First-principles data

[MS-B86bl] Cd2ZnMg3Se3Te3 (#8): unit-cell volume (24 atoms) = 726.2 Å³, volume per atom = 30.26 Å³
[PBEsol] Ni7Zr4Si8 (#111): unit cell volume (Z = 1) = 262.6 Å³
[r²SCAN+rVV10] AlGa4Sb5 (#160): unit cell volume (hexagonal axes) = 858.0 Å³, number of formula units Z = 3, volume per atom = 28.60 Å³
[r2SCAN] Ta3C2As2 (R-3m): cell volume (hexagonal axes) = 302.2 Å³, number of formula units Z = 3, volume per atom = 14.39 Å³
[BKS (force field)] alpha-cristobalite SiO2 (P41212): unit-cell volume = 158.1 Å³, number of formula units Z = 4, volume per atom = 13.17 Å³
[PBEsol] CaPd2Zn2 (I4/mmm): unit cell volume (Z = 4) = 362.3 Å³, volume per atom = 18.12 Å³
[r2SCAN] T2-Al2MgC2 (#164): cell volume = 56.76 Å³, number of atoms in the cell = 5
[PBE] CrTi2N3 (#139): cell volume = 112.2 Å³, number of formula units Z = 2, volume per atom = 9.349 Å³
[PBEsol] Sr3Sc2Cu2O5S2 (I4/mmm): unit cell volume (28 atoms) = 418.2 Å³, volume per atom = 14.93 Å³
[GAM] Al4PAs2Sb (P-42m): volume of the conventional unit cell = 196.8 Å³, number of formula units Z = 1, volume per atom = 24.59 Å³
[r2SCAN] Pt2O3 (#65): unit cell volume (20 atoms) = 238.2 Å³
[PBEsol] RhCoCr4 (#216): cell volume = 276.9 Å³, number of atoms in the cell = 24
[GFN1-xTB (tight binding)] GaAl2P2As (Imm2): volume of the conventional unit cell = 262.1 Å³, number of formula units Z = 2
[HSE06] Ga3La (#59): cell volume V = 173.4 Å³, number of formula units Z = 2, volume per atom = 21.67 Å³
[PBEsol] Li4La3SbO8 (I4mm): unit cell volume (Z = 2) = 444.9 Å³
[PBEsol] AlZn2Nb (#123): unit-cell volume (4 atoms) = 59.17 Å³, volume per atom = 14.79 Å³